Task: estimate the HSE06 result for SrOsO4 (No. 57).
Answer: theoretical lowest direct bandgap 1.22 eV

Task: estimate the HSE06 result for MgCN2 (No. 166).
Answer: theoretical lowest direct bandgap 5.96 eV

Task: estimate the HSE06 result for C15H9BrCl2O (No. 2).
Answer: theoretical lowest direct bandgap 2.89 eV and theoretical Eg (with SOC) 2.88 eV

Task: estimate the HSE06 result for C5H5Cl2CuNO (P21/c).
Answer: theoretical lowest direct bandgap 3.18 eV